Computed values

Compound	Symmetry	Functional	Result
Cu$_2$Co	I4/mmm	PET-OMat-S (machine-learned potential)	unit cell volume (Z = 2) 69.11 Å³
SnCoLa	P6$_3$/mmc	DFT-r2SCAN	unit cell volume 149.4 Å³; number of formula units Z 2; volume per atom 24.90 Å³
PtSnS$_2$SeTe	Cm	HSE06+D3(BJ)	unit cell volume (Z = 2) 260.1 Å³; volume per atom 21.67 Å³
ZrTi2Ni3PdAs4	Pm	DFT-r2SCAN	unit cell volume (Z = 1) 172.2 Å³